GaAlNP (space group P3m1) by SevenNet-l3i5 (machine-learned potential) => conventional cell volume (8 atoms) 121.0 Å³
inverse perovskite AuRb3O by r2SCAN+rVV10 => unit cell volume (Z = 1) 163.1 Å³
Be2CdSe2S (space group #9) by DFT-r2SCAN => volume of the unit cell 465.5 Å³, number of formula units Z 4, volume per atom 19.40 Å³
ScB4N5 (space group #44) by DFT-r2SCAN => unit cell volume 144.4 Å³, number of formula units Z 2
CaZr12C8O8 (space group R-3m) by DFT-r2SCAN => unit cell volume (hexagonal axes, 87 atoms) 1233 Å³, volume per atom 14.17 Å³
SmCoC2 (space group Amm2) by DFT-r2SCAN => conventional cell volume (Z = 2) 100.3 Å³
AlGaSc2N4 (space group #123) by DFT-PBEsol => conventional cell volume 81.64 Å³, number of atoms in the cell 8
MnCdO3 (space group #167) by r2SCAN+U => cell volume (hexagonal axes, Z = 6) 308.4 Å³
H4Hg2As2BrCl (space group #25) by r2SCAN+D3(BJ) => unit cell volume (10 atoms) 210.0 Å³
La6GeAs5 (space group #12) by r2SCAN+rVV10 => unit cell volume 709.2 Å³, number of formula units Z 2
Zn2Au2Sr (space group #129) by PET-OMAD-S (machine-learned potential) => cell volume 207.1 Å³, number of atoms in the cell 10
Mo5MgS8 (space group #216) by DFT-HSE06 => unit cell volume (Z = 4) 1020 Å³